Calculated properties

[r²SCAN] IrCoLaGe2 [I-4m2, No. 119]: cell volume (10 atoms) = 182.8 Å³
[PET-MAD-S 1.6 (machine-learned potential)] NaCl-type InSb: cell volume (Z = 4) = 224.5 Å³
[r²SCAN] In2GaAlP4 [Cm]: cell volume = 366.6 Å³, number of atoms in the cell = 16
[r²SCAN] AuBe5-type Pt5U: cell volume (Z = 4) = 415.7 Å³, volume per atom = 17.32 Å³
[optB88-vdW] SnCdK2S4 [I-4, No. 82]: cell volume = 462.8 Å³, number of atoms in the cell = 16
[rev-vdW-DF2] Ga3B3N5Sb [P3m1, No. 156]: cell volume = 151.5 Å³, number of formula units Z = 1, volume per atom = 12.62 Å³
[rMS-RPBEl] BaCuZnGa2 [I-4m2]: cell volume (10 atoms) = 216.1 Å³, volume per atom = 21.61 Å³
[SG4] Ag4InGaO8 [I-4]: cell volume (28 atoms) = 322.3 Å³, volume per atom = 11.51 Å³